Q: What does PET-OMAD-S (machine-learned potential) give for trilithium antimonide (Li$_3$Sb) (Immm, no. 71)?
A: The conventional cell volume is 136.4 Å³ and the number of formula units Z is 2.

Q: What does PET-MAD-S 1.6+D3(BJ) (machine-learned potential) give for Bi$_4$Sb$_2$Te$_9$ (C2/m, no. 12)?
A: The unit cell volume (Z = 2) is 1031 Å³.

Q: What does r2SCAN meta-GGA give for Ni7PtSn8 (P-3m1)?
A: The unit cell volume (Z = 1) is 279.3 Å³.

Task: estimate the PET-OMAD-S (machine-learned potential) result for gallium indium antimonide (Ga$_3$In$_2$Sb$_5$) (R3m, no. 160).
Answer: conventional cell volume (hexagonal axes) 928.0 Å³, number of formula units Z 3 and volume per atom 30.93 Å³

Task: estimate the r²SCAN+rVV10 result for Sn$_3$Si$_4$C$_3$Ge$_4$ (R3m, no. 160).
Answer: volume of the unit cell (hexagonal axes) 767.1 Å³ and number of atoms in the cell 42

Task: estimate the r2SCAN meta-GGA result for Sc$_2$Mg$_3$Ru intermetallic (P4/mmm, no. 123).
Answer: unit cell volume 125.7 Å³ and number of atoms in the cell 6

Task: estimate the r²SCAN+D3(BJ)-ATM result for CdAl$_4$P$_4$Se (R3m, no. 160).
Answer: cell volume V (hexagonal axes, Z = 3) 648.3 Å³ and volume per atom 21.61 Å³

Task: estimate the DFT (PBE) result for ordered In$_{0.6}$Al$_{0.4}$P (R3m, no. 160).
Answer: volume of the conventional unit cell (hexagonal axes, 30 atoms) 724.4 Å³

Q: What does DFT (PBEsol) give for WGeSi$_2$O$_8$ (P3m1, no. 156)?
A: The volume of the unit cell is 258.5 Å³ and the number of atoms in the cell is 12.

Q: What does r²SCAN+U+rVV10 give for CuN$_4$O$_{10}$ (P2$_1$/m, no. 11)?
A: The volume of the conventional unit cell (Z = 2) is 345.0 Å³.

Task: estimate the HSE06 hybrid DFT result for Sr$_2$Si$_5$N$_8$ (Pmn2$_1$, no. 31).
Answer: unit cell volume (30 atoms) 362.4 Å³

Task: estimate the rev-vdW-DF2 result for AuHSe (P$\bar{1}$, no. 2).
Answer: volume of the conventional unit cell (6 atoms) 123.0 Å³ and volume per atom 20.49 Å³

Task: estimate the PET-MAD-S 1.6 (machine-learned potential) result for ordered Ge$_{0.625}$Si$_{0.375}$ (Pm, no. 6).
Answer: volume of the conventional unit cell 174.0 Å³ and number of atoms in the cell 8

Task: estimate the HSE06 hybrid DFT result for TiPdNiGa intermetallic (F$\bar{4}$3m, no. 216).
Answer: unit cell volume 220.1 Å³, number of atoms in the cell 16 and volume per atom 13.76 Å³

Task: estimate the r²SCAN+D3(BJ)-ATM result for In$_2$AlGaSb$_3$As (Cm, no. 8).
Answer: unit cell volume 479.4 Å³ and number of formula units Z 2

Task: estimate the PET-OMat-S (machine-learned potential) result for full-Heusler MnNi$_2$Al.
Answer: volume of the unit cell (Z = 4) 192.7 Å³

Q: What does r2SCAN meta-GGA give for Hf$_8$Ti$_3$Ta$_5$Al$_{12}$ intermetallic (P6mm, no. 183)?
A: The unit cell volume is 493.9 Å³ and the number of formula units Z is 1.

Task: estimate the HSE06 hybrid DFT result for Te (P3121).
Answer: volume of the conventional unit cell 109.6 Å³ and number of atoms in the cell 3

Q: What does DFT (PBEsol) give for magnesium titanium carbide (MgTi$_2$C) (R3m, no. 160)?
A: The unit cell volume (hexagonal axes, 12 atoms) is 181.7 Å³.

Task: estimate the rev-vdW-DF2 result for Mg$_2$SOCl$_2$ (C2, no. 5).
Answer: cell volume 225.4 Å³, number of formula units Z 2 and volume per atom 18.78 Å³

Task: estimate the PET-OMat-S (machine-learned potential) result for Au$_2$CdSiSe$_3$Te (Cm, no. 8).
Answer: unit cell volume 438.0 Å³ and number of formula units Z 2

Q: What does revPBE+D3 give for Ca3ZrSi2O9 (P21/c)?
A: The conventional cell volume is 785.4 Å³ and the number of formula units Z is 4.

Q: What does r²SCAN+rVV10 give for Zr$_3$S$_3$Se$_2$Te (P3m1, no. 156)?
A: The unit cell volume (Z = 1) is 225.2 Å³ and the volume per atom is 25.02 Å³.

Task: estimate the r2SCAN meta-GGA result for CaScMn2Ge2 (P-3m1).
Answer: unit cell volume (Z = 1) 117.6 Å³

Q: What does B3LYP give for cesium iridium telluride (CsIrTe$_2$) (P6$_3$/mmc, no. 194)?
A: The unit cell volume is 261.1 Å³ and the number of formula units Z is 2.

Q: What does HSE06 hybrid DFT give for Hg$_3$Zn$_3$S$_2$Te$_4$ (P3m1, no. 156)?
A: The unit cell volume (Z = 1) is 348.2 Å³ and the volume per atom is 29.01 Å³.

Q: What does r²SCAN+U give for potassium iron platinum oxide (KFePtO$_4$) (P2/c, no. 13)?
A: The volume of the conventional unit cell (Z = 2) is 205.4 Å³.

Task: estimate the r2SCAN meta-GGA result for Mg$_2$Cd$_5$In$_5$ intermetallic (C2/m, no. 12).
Answer: cell volume V (24 atoms) 553.2 Å³ and volume per atom 23.05 Å³

Task: estimate the r2SCAN meta-GGA result for Zr$_5$ZnPb$_3$ intermetallic (P6$_3$/mcm, no. 193).
Answer: unit-cell volume 396.5 Å³ and number of atoms in the cell 18

Q: What does DFT-LDA give for half-Heusler TaFeSb?
A: The conventional cell volume (Z = 4) is 200.5 Å³.

Task: estimate the DFT (PBEsol) result for copper cobalt tin selenide (Cu$_2$CoSnSe$_4$) (Fmm2, no. 42).
Answer: unit-cell volume 697.8 Å³ and number of formula units Z 4

Task: estimate the r2SCAN meta-GGA result for LuZn2In (Fm-3m).
Answer: volume of the conventional unit cell (16 atoms) 305.3 Å³ and volume per atom 19.08 Å³